Computed values

Crystal; Symmetry; Functional; Result; lab value
intermetallic Mn3Fe2; R-3m; r2SCAN; "energy above hull 157 meV/atom; cohesive energy 3.65 eV/atom; states at Fermi level 0.74 per eV per atom; unenhanced Sommerfeld coefficient 8.70 mJ/(mol K²); density 6.80 g/cm³"; -
intermetallic Au2GaBi; C2/m; r2SCAN; "energy above hull 62 meV/atom; cohesive energy 3.05 eV/atom; states at Fermi level 0.39 per eV per atom; unenhanced Sommerfeld coefficient 3.72 mJ/(mol K²); density 12.87 g/cm³; formation energy with spin-orbit coupling -0.038 eV/atom"; -
NiPd; R-3m; r2SCAN; "energy above hull 49 meV/atom; cohesive energy 4.34 eV/atom; states at Fermi level 0.49 per eV per atom; unenhanced Sommerfeld coefficient 2.32 mJ/(mol K²); density 10.44 g/cm³"; -
cesium potassium phosphide CsK2P2; C2/m; r²SCAN+rVV10; "energy above hull 33 meV/atom; cohesive energy 2.42 eV/atom; states at Fermi level 0.51 per eV per atom; unenhanced Sommerfeld coefficient 6.05 mJ/(mol K²); density 2.95 g/cm³"; -
platinum silicide Pt3Si; I4/mcm; r2SCAN; "energy above hull 109 meV/atom; cohesive energy 5.92 eV/atom; states at Fermi level 0.19 per eV per atom; unenhanced Sommerfeld coefficient 1.84 mJ/(mol K²); density 17.28 g/cm³; formation energy with spin-orbit coupling -0.463 eV/atom"; Pt3Si (phase not stated): density 17.549 g/cm³ (X-ray), formation enthalpy -0.546 eV/atom (298 K)
intermetallic Ca2AuAl3; P63/mmc; r2SCAN; "energy above hull 10 meV/atom; cohesive energy 3.61 eV/atom; states at Fermi level 0.29 per eV per atom; unenhanced Sommerfeld coefficient 4.02 mJ/(mol K²); density 4.84 g/cm³; formation energy with spin-orbit coupling -0.561 eV/atom"; -
intermetallic BaMg2RhGa; P4/mmm; r2SCAN; "energy above hull 12 meV/atom; cohesive energy 3.19 eV/atom; states at Fermi level 0.38 per eV per atom; unenhanced Sommerfeld coefficient 4.45 mJ/(mol K²); density 4.77 g/cm³"; -
KMnP2Se7; P1; r²SCAN+rVV10; "energy above hull 40 meV/atom; cohesive energy 3.24 eV/atom; states at Fermi level 0.09 per eV per atom; unenhanced Sommerfeld coefficient 2.4 mJ/(mol K²); density 4.02 g/cm³"; -
Fe3Pt2; I4/mmm; r2SCAN; "energy above hull 26 meV/atom; cohesive energy 5.33 eV/atom; states at Fermi level 0.55 per eV per atom; unenhanced Sommerfeld coefficient 6.45 mJ/(mol K²); density 13.58 g/cm³; formation energy with spin-orbit coupling -0.250 eV/atom"; -
europium tin arsenide Eu5Sn2As6; Pbam; r²SCAN+rVV10; "energy above hull 0.0 meV/atom; cohesive energy 3.98 eV/atom; states at Fermi level 0.22 per eV per atom; unenhanced Sommerfeld coefficient 6.6 mJ/(mol K²); density 6.88 g/cm³; formation energy with spin-orbit coupling -1.114 eV/atom"; -
strontium titanium ruthenium oxide SrTiRuO6; P2; r2SCAN; "energy above hull 72 meV/atom; cohesive energy 5.59 eV/atom; states at Fermi level 0.21 per eV per atom; unenhanced Sommerfeld coefficient 4.41 mJ/(mol K²); density 4.51 g/cm³"; -
intermetallic ScRu4Sn3; I4/mmm; r2SCAN; "energy above hull 0.0 meV/atom; cohesive energy 5.25 eV/atom; states at Fermi level 0.18 per eV per atom; unenhanced Sommerfeld coefficient 3.44 mJ/(mol K²); density 10.29 g/cm³; formation energy with spin-orbit coupling -0.375 eV/atom"; -